{"compound": "Sn6TeSe3S2", "space_group": "C2/m", "method": "r²SCAN+rVV10", "occupied Te 5p band centre relative to EF [eV]": -3.08, "occupation n_4p per Se atom": 4.5, "occupied Se 4p band centre relative to EF [eV]": -3.55, "occupation n_3p per S atom": 4.6, "occupied S 3p band centre relative to EF [eV]": -3.75}